First-principles data

Ca2V3O8 (C2/m) was studied in r2SCAN+U, where its formation energy of a surface O vacancy equals 3.41 eV.